Computed values

At the r²SCAN+rVV10 level, Sr2AuBi (Fm-3m) shows a √⟨u²⟩ per Cartesian component for Sr at 0 K of 0.047 Å, a √⟨u²⟩ per Cartesian component for Au at 0 K of 0.051 Å and a √⟨u²⟩ per Cartesian component for Bi at 0 K of 0.037 Å.
According to r²SCAN+rVV10, the (30-1) surface of MgCdTe2 (Cm) (ending in MgCdTe2 over MgCdTe2, from the bulk band edges) has a surface IP of 5.85 eV.
At the DFT-r2SCAN level, HfPd$_4$Zn$_3$ (Pmma) shows a formation energy per atom of -0.63 eV per atom.
According to DFT-r2SCAN, TiS (Pnma) has an elastic shear modulus of 81.1 GPa, a Young's modulus of 202 GPa, a Poisson ratio (ν) of 0.24, a mass density of 4.37 g/cm^3, a bulk modulus of elasticity of 129 GPa and a Ranganathan–Ostoja-Starzewski anisotropy index of 1.1. As measured, TiS (hexagonal, P63/mmc) has a density of 4.46 g/cm³ (theoretical density).
According to DD-RSH-CAM, Mg on Y's site in YVO4 (I41/amd) has a (+1/-1) thermodynamic transition level above the valence band edge of 2.16 eV and a (+1/-1) thermodynamic transition level below the conduction band edge of 4.15 eV.
According to DFT-PBEsol, Sc2GaAlN4 (Cm) has a v$_t$ (polycrystal) of 5.248 km/s and a θ$_D$ from elastic constants of 800.8 K.
At the dielectric-dependent PBE0 level, a film of Hf$_{0.9}$Al$_{0.1}$O$_{1.95}$ on InAlAs$_2$ (remark: a learned potential made the glass; this method failed its lab check) shows a computed gate dielectric bandgap of 6.067 eV.
According to DFT-HSE06, Ag3MoBr8 (C222) has a computed energy gap of 0.00 eV.
At the DFT-HSE06 level, the (110) surface of Cu2BeSnSe4 (I-4) (ending in Se over CuSn, from the bulk band edges) shows a surface EA of 4.31 eV.
According to HSE06+BSE, C$_3$ClN (P2$_1$/m) (under 4.5 GPa) has an electron–hole binding energy of the lowest direct excitonic state of 1.602 eV and a BSE refractive index at 589 nm of 2.172.
At the r²SCAN+rVV10 level, C$_{10}$H$_6$N$_2$O$_4$S$_2$ (P2$_1$/c) shows a computed smallest direct gap of 1.05 eV.
According to DFT-r2SCAN, Hf$_4$Ga$_3$ (P6/mmm) has a C11 of 272 GPa, a C12 of 56.1 GPa, a C13 of 59.6 GPa, a C33 of 241 GPa and a C44 of 92.8 GPa.
According to DFT-r2SCAN, Y$_6$Zn$_2$Sb (Immm) has an ε$_2$^inter(3 eV) of 9.5 and an ε$_2$^inter(5 eV) of 6.2.
According to r²SCAN+rVV10 shifted to the HSE06 gap, C$_{11}$H$_{10}$F$_2$O$_2$ (P$\bar{1}$) has a computed optical absorption onset relative to E$_g$ of 0.07 eV, an absorption threshold for vertical transitions at α = 10 μm⁻¹ of 3.37 eV, a linear absorption coefficient (direct transitions, 589 nm) of 0.00 per μm and an ideal solar cell efficiency η (thickness L = 0.5 μm, direct absorption) of 1.9 %.
At the DFT-r2SCAN level, the (111) surface of beta-brass (CuZn) (Pm-3m) (ending in Zn over Cu) shows a WF of 4.28 eV.
According to r²SCAN+U, Cs$_2$V$_5$O$_{13}$ (I4mm) has an upper limit of the phonon spectrum of 1064 cm-1, a highest zone-center longitudinal optical phonon frequency of 1062 cm-1, a ⟨ω$_{ph}$⟩ of 376 cm-1, a Debye temperature from the first moment of the phonon density of states of 722 K, a largest gap in the phonon spectrum of 119 cm-1 and a zero-point energy correction of 70.0 meV atom⁻¹.
According to DFT-r2SCAN, MnNi3Al2 (P-3m1) has an optical reflectivity R at 450 nm of 44 %, an optical reflectivity R at 550 nm of 52 %, an optical reflectivity R at 633 nm of 54 % and an optical reflectivity R at 650 nm of 54 %.
At the DFT-r2SCAN level, ScPd5Ga2 (I4/mmm) shows a computed energy gap of 0.00 eV.
According to DFT-r2SCAN, KLiWO$_4$ (Cc) has a computed energy gap of 5.68 eV.
According to r²SCAN with HSE06 band edges, Ni3Co on amorphous ZrO2 (remark: a learned potential made the glass; doubtful) has a hole barrier height of 3.528 eV.
According to DFT-r2SCAN, FeRu4Zn2Ge (P4/mmm) has an avg. Bader vol. (Fe) of 10.3 Å^3, an avg. Bader vol. (Ru) of 15.7 Å^3, an avg. Bader vol. (Zn) of 10.2 Å^3 and an avg. Bader vol. (Ge) of 12.1 Å^3.
At the r²SCAN+rVV10 level, a neutral tellurium vacancy ($\mathrm{V_{Te}}$) in CsLu$_2$CuTeSe$_3$ (Cmcm) shows a net magnetic moment of the vacancy supercell relative to the pristine supercell of 0.00 μB.
According to HISS, Cs3MnCl5 (I4/mcm) has a G$_H$ of 6.68 GPa, a modulus of elasticity (Hill average) of 16.84 GPa, a C$_{11}$ of 16.91 GPa, a C$_{12}$ of 7.22 GPa, a C$_{13}$ of 9.62 GPa and a C$_{33}$ of 19.86 GPa.
According to DFT-HSE06, Cs$_2$MgCd$_2$Se$_4$ (C2/m) has a computed energy gap of 2.60 eV.